With r2SCAN, we obtain for monoclinic Bi4O5Br2 (P2_1) an elastic constant C46 of 2.9 GPa. With r2SCAN, we obtain for Ca3PtIn3Si2 (P-62m) an elastic constant C11 of 122 GPa, an elastic constant C12 of 31.8 GPa, an elastic constant C13 of 50.7 GPa, an elastic constant C33 of 113 GPa and an elastic constant C44 of 58.1 GPa. Calculations on rhombohedral Ir7La2 (R-3m) with r2SCAN yield an elastic constant C11 of 301 GPa, an elastic constant C12 of 180 GPa, an elastic constant C13 of 140 GPa, an elastic constant C33 of 374 GPa, an elastic constant C44 of 63.1 GPa and an elastic constant C14 of 22.2 GPa. Calculations on monoclinic In2Ag4Sr3 (C2/m) with r2SCAN yield an elastic constant C44 of 11.8 GPa, an elastic constant C55 of 16.3 GPa, an elastic constant C66 of 13.6 GPa, an elastic constant C15 of -3.2 GPa, an elastic constant C25 of -8.6 GPa and an elastic constant C35 of -6.7 GPa. With r2SCAN+rVV10, we obtain for K2BeTe2 (Ibam) an elastic constant C11 of 38.3 GPa, an elastic constant C12 of 12.6 GPa, an elastic constant C13 of 11.6 GPa, an elastic constant C22 of 46.6 GPa, an elastic constant C23 of 6.0 GPa and an elastic constant C33 of 58.1 GPa. Calculations on monoclinic GaInF4 (C2/c) with r2SCAN yield an elastic constant C11 of 73.9 GPa, an elastic constant C12 of 23.0 GPa, an elastic constant C13 of 31.7 GPa, an elastic constant C22 of 63.3 GPa, an elastic constant C23 of 29.5 GPa and an elastic constant C33 of 60.9 GPa. With r2SCAN+rVV10, we obtain for NSe2 (P1) an elastic constant C11 of 11.1 GPa, an elastic constant C12 of 8.8 GPa, an elastic constant C13 of 2.1 GPa, an elastic constant C22 of 16.3 GPa, an elastic constant C23 of 4.4 GPa and an elastic constant C33 of 8.0 GPa. With r2SCAN+U, we obtain for rhombohedral NiSrF6 (R-3m) an elastic constant C11 of 94.9 GPa, an elastic constant C12 of 51.0 GPa, an elastic constant C13 of 39.8 GPa, an elastic constant C33 of 161 GPa, an elastic constant C44 of 30.2 GPa and an elastic constant C14 of 2.1 GPa. With r2SCAN, we obtain for orthorhombic RhLa2Si (Amm2) an elastic constant C44 of 18.8 GPa, an elastic constant C55 of 19.5 GPa and an elastic constant C66 of 14.1 GPa. Calculations on monoclinic Cu3NbP4O16 (Pm) with r2SCAN yield an elastic constant C46 of 9.7 GPa. With r2SCAN+rVV10, we obtain for monoclinic Sc4AsTe4 (C2/m) an elastic constant C11 of 97.9 GPa, an elastic constant C12 of 37.3 GPa, an elastic constant C13 of 26.3 GPa, an elastic constant C22 of 111 GPa, an elastic constant C23 of 21.7 GPa and an elastic constant C33 of 119 GPa. With r2SCAN, we obtain for rhombohedral Zr3Ag3S8 (R-3m) (remark: elastically unstable) an elastic constant C11 of 112 GPa, an elastic constant C12 of 59.8 GPa, an elastic constant C13 of 50.6 GPa, an elastic constant C33 of 96.5 GPa, an elastic constant C44 of -3.6 GPa and an elastic constant C14 of 9.3 GPa.